{"compound": "cubic indium germanate", "method": "TASK", "TASK-calculated energy separation between the lowest direct gap and the fundamental gap [eV]": 0.04}
{"compound": "Mg2HgTe3", "space_group": "Cc", "method": "TASK", "TASK-calculated energy separation between the lowest direct gap and the fundamental gap [eV]": 0.00}